Calculations on InAl5As3Sb3 (P3m1) (-1% (11-20) biaxial strain) with HSE yield a (11-20) out-of-plane strain of 0.636 %.
Calculations on Sr2AgHg (Amm2) with HSE yield a N(E) within ~0.2 eV of EF of 0.592 states/eV per atom, an average vF of 5.169 10⁵ m/s, a Hill shear modulus of 11.28 GPa, a modulus of elasticity (Hill average) of 29.64 GPa, an isotropic Poisson ratio (VRH) of 0.314 and a longitudinal wave speed cL in a polycrystal of 2.645 km s⁻¹.